## PtCu6 (R-3m)
DFT-PBEsol results
cell volume V (hexagonal axes): 251.4 Å³
number of atoms in the cell: 21